DFT results

At the hybrid DFT (HSE06) level, L12 Au3Cu (+2% biaxial strain in the (110) plane) shows a lowest optical phonon at the zone centre (negative if imaginary) of 74.51 cm⁻¹.
According to PET-OMat-S (machine-learned potential), ScNi2Cu4 in I4/mmm, tetragonal has a lowest optical phonon at the zone centre (negative if imaginary) of 101.7 cm⁻¹.
According to DFT (PBEsol), RbTlBa2Cl6 in R3, rhombohedral has a lowest optical phonon at the zone centre (negative if imaginary) of 42.33 cm⁻¹, a mean electronic relative permittivity of 2.783, a long-wavelength refractive index (mean over directions) of 1.668 and a birefringence (extraordinary less ordinary index) of -0.020.
At the DFT (PBEsol) level, InGaAlP3 in P3m1, trigonal (+1% biaxial strain in the (0001) plane) shows a lowest optical phonon at the zone centre (negative if imaginary) of 57.65 cm⁻¹, a mean lattice thermal conductivity at 300 K of 30.74 W/(m K), a lattice thermal conductivity across the c axis at 300 K of 34.97 W/(m K), a lattice thermal conductivity along the c axis at 300 K of 22.29 W/(m K) and a mean lattice thermal conductivity at 300 K with a single isotope of each element of 31.22 W/(m K).
According to DFT (PBEsol), Mo2TaNbC4 in Pmm2 has a lowest optical phonon at the zone centre (negative if imaginary) of 68.50 cm⁻¹.
According to DFT (r2SCAN), Rb3La3S3Te2Se in Cm, monoclinic (on the lattice of K3La3S3Te2Se) has a lowest optical phonon at the zone centre (negative if imaginary) of 62.33 cm⁻¹, a mean electronic relative permittivity of 5.009 and a long-wavelength refractive index (mean over directions) of 2.238.
At the hybrid DFT (HSE06) level, HfTiMnNi in P4mm (on the lattice of HfTiMnRh) shows a lowest optical phonon at the zone centre (negative if imaginary) of 114.4 cm⁻¹.
At the DFT (PBEsol) level, Ag4SrAs2 in R-3m, rhombohedral shows a lowest optical phonon at the zone centre (negative if imaginary) of 52.98 cm⁻¹.
At the MACE-MPA-0 (machine-learned potential) level, Ag6Zn in C2/m shows a lowest optical phonon at the zone centre (negative if imaginary) of 59.12 cm⁻¹.
According to DFT (PBEsol), TiAl3-type Pd3In (+2.25% uniaxial strain along [110]) has a lowest optical phonon at the zone centre (negative if imaginary) of 137.3 cm⁻¹.
According to PET-OMAD-S (machine-learned potential), Pb5S4Se in I4/mmm has a lowest optical phonon at the zone centre (negative if imaginary) of 22.20 cm⁻¹.
According to hybrid DFT (HSE06), InAl2SbAs2 in Immm has a lowest optical phonon at the zone centre (negative if imaginary) of -149.3 cm⁻¹.
At the DFT (r2SCAN) level, Cd2Hg2SeTe3 in P3m1, trigonal shows a lowest optical phonon at the zone centre (negative if imaginary) of 19.07 cm⁻¹ and a lattice thermal conductivity across the c axis at 300 K of 0.944 W/(m K).
According to HISS, BeZn3S2Se2 in Pm, monoclinic has a lowest optical phonon at the zone centre (negative if imaginary) of 62.12 cm⁻¹.
At the PET-OMAD-S (machine-learned potential) level, TaNb2Au6Pb3 in Cmmm, orthorhombic (on the lattice of TaNb2Au6Ga3) shows a lowest optical phonon at the zone centre (negative if imaginary) of 65.32 cm⁻¹.
According to DFT (r2SCAN), Cu3UO4 in I4/mmm, tetragonal (remark: doubtful) has a lowest optical phonon at the zone centre (negative if imaginary) of -56.42 cm⁻¹.
At the EAM (force field) level, TiW4 in R-3m, rhombohedral shows a lowest optical phonon at the zone centre (negative if imaginary) of 136.6 cm⁻¹.
At the DFT (PBEsol) level, CuSiAsS in R3m, rhombohedral shows a lowest optical phonon at the zone centre (negative if imaginary) of 71.40 cm⁻¹.
According to Tersoff (force field), 15R-SiC in R3m (+1.6% uniaxial strain along [11-20], other dimensions held) has a lowest optical phonon at the zone centre (negative if imaginary) of 175.4 cm⁻¹.
At the DFT (PBEsol) level, Mg2Pd3Sn in P-3m1, trigonal shows a lowest optical phonon at the zone centre (negative if imaginary) of 84.59 cm⁻¹, a resistivity from phonons at 300 K (in the basal plane) of 8.805 μΩ cm, a resistivity from phonons at 300 K (along c) of 8.333 μΩ cm, an electron-phonon coupling constant λ of 0.333 and an electrons' mean free path at 300 K of 13.04 nm.
At the hybrid DFT (HSE06) level, Cs2AuInH6 in Cm shows a lowest optical phonon at the zone centre (negative if imaginary) of 33.05 cm⁻¹.
At the hybrid DFT (HSE06) level, Ba4BiAsO8 in Cmmm (+0.75% uniaxial strain along [100]) shows a lowest optical phonon at the zone centre (negative if imaginary) of -40.98 cm⁻¹.
According to DFT (r2SCAN), HfSn3Zr4N2 in Fmmm, orthorhombic has a lowest optical phonon at the zone centre (negative if imaginary) of -56.13 cm⁻¹.
At the DFT (PBEsol) level, SrPd2Sn2 in I4/mmm, tetragonal shows a lowest optical phonon at the zone centre (negative if imaginary) of -29.29 cm⁻¹.